Calculated properties

Q: What does DFT-PBEsol give for AlNi7 (P2/m)?
A: The unit cell volume (8 atoms) is 85.32 Å³.

Task: estimate the MACE-MPA-0 (machine-learned potential) result for ZrHfS4 (P-4m2, #115).
Answer: unit cell volume 124.8 Å³ and number of atoms in the cell 6

Q: What does MACE-MPA-0 (machine-learned potential) give for HfTi2Pt9 (P-3m1, #164)?
A: The unit cell volume is 188.1 Å³ and the number of atoms in the cell is 12.

Task: estimate the optB88-vdW result for A-type La2O3.
Answer: unit cell volume (Z = 1) 82.71 Å³ and volume per atom 16.54 Å³

Task: estimate the EAM (force field) result for TaW2Mo (Pmmm, #47).
Answer: unit cell volume (4 atoms) 65.10 Å³ and volume per atom 16.28 Å³

Task: estimate the DFT-r2SCAN result for Ti2AgAl (P4/mmm).
Answer: unit cell volume (4 atoms) 66.40 Å³

Q: What does DFT-PBEsol give for W2NbGe2Si4 (Fmm2, #42)?
A: The unit cell volume is 511.8 Å³ and the number of atoms in the cell is 36.

Q: What does DFT-r2SCAN give for Ni3Ga2Al (P-3m1, #164)?
A: The unit cell volume (Z = 1) is 71.10 Å³.

Task: estimate the MACE-MPA-0 (machine-learned potential) result for InGa5N6 (Cm).
Answer: unit cell volume (Z = 2) 294.9 Å³

Task: estimate the DFT-r2SCAN result for ZnCd5S2Se4 (R3, #146).
Answer: unit cell volume (hexagonal axes, 36 atoms) 957.3 Å³

Task: estimate the DFT-r2SCAN result for wurtzite SiGe (P63mc, #186).
Answer: unit cell volume 85.20 Å³ and number of formula units Z 2

Task: estimate the DFT-PBE result for SnCdSSe (Pmm2, #25).
Answer: unit cell volume (Z = 1) 128.5 Å³

Q: What does r2SCAN+rVV10 give for CaIn2Te4 (I422, #97)?
A: The unit cell volume is 471.8 Å³ and the number of atoms in the cell is 14.

Q: What does DFT-PBEsol give for Mn2CoSi (I4/mmm) (remark: doubtful)?
A: The unit cell volume (Z = 4) is 172.3 Å³.

Task: estimate the AM05 result for Mn2IrIn (F-43m) (remark: not the ground state).
Answer: unit cell volume (Z = 4) 240.7 Å³

Task: estimate the MACE-MPA-0 (machine-learned potential) result for Co3Ir2Si10 (C2/m, #12).
Answer: unit cell volume 420.3 Å³, number of formula units Z 2 and volume per atom 14.01 Å³

Task: estimate the DFT-r2SCAN result for Ba2NiTeO6 (Fm-3m, #225) (remark: not the ground state).
Answer: unit cell volume 533.7 Å³ and number of atoms in the cell 40

Task: estimate the DFT-PBEsol result for Mn3Pt (P63/mmc).
Answer: unit cell volume 91.97 Å³ and number of formula units Z 2

Task: estimate the DFT-r2SCAN result for Ta5VSn6 (C2/m).
Answer: unit cell volume (Z = 2) 541.0 Å³

Task: estimate the MACE-MPA-0 (machine-learned potential) result for nickeline (NiAs) (P63/mmc, #194).
Answer: unit cell volume 58.48 Å³ and number of atoms in the cell 4

Q: What does DFT-r2SCAN give for chalcopyrite AgInSe2?
A: The unit cell volume (Z = 4) is 449.3 Å³ and the volume per atom is 28.08 Å³.

Task: estimate the GFN1-xTB (tight binding) result for W (P6/mmm, #191).
Answer: unit cell volume (3 atoms) 52.93 Å³

Task: estimate the PET-OMAD-S (machine-learned potential) result for Ga7PSb6 (I-4m2, #119).
Answer: unit cell volume 760.4 Å³, number of formula units Z 2 and volume per atom 27.16 Å³

Q: What does DFT-HSE06 give for Ti2CoPtSi2 (R3m, #160)?
A: The unit cell volume (hexagonal axes) is 281.3 Å³ and the number of formula units Z is 3.

Q: What does DFT-PBE give for CsTlF3 (Fm-3m, #225)?
A: The unit cell volume is 922.6 Å³ and the number of atoms in the cell is 40.

Task: estimate the MACE-MPA-0 (machine-learned potential) result for HfTaNbC3 (P3m1, #156).
Answer: unit cell volume 69.82 Å³, number of formula units Z 1 and volume per atom 11.64 Å³

Q: What does DFT-PBE give for TiVO4 (C2/c, #15)?
A: The unit cell volume (Z = 8) is 497.1 Å³.

Task: estimate the PET-MAD-S 1.6 (machine-learned potential) result for Au4Li (R-3m, #166).
Answer: unit cell volume (hexagonal axes) 252.8 Å³ and number of formula units Z 3

Q: What does DFT-PBEsol give for MoO2 (Pbcn, #60)?
A: The unit cell volume is 128.3 Å³ and the number of atoms in the cell is 12.

Task: estimate the DFT-r2SCAN result for Ag4MoTe4 (I-42m, #121).
Answer: unit cell volume 536.2 Å³ and number of formula units Z 2

Task: estimate the r2SCAN+rVV10 result for Rb2USe3 (C2/m).
Answer: unit cell volume (Z = 4) 793.4 Å³

Task: estimate the DFT-r2SCAN result for Ti2SnO6 (P-31m, #162).
Answer: unit cell volume 96.84 Å³ and number of atoms in the cell 9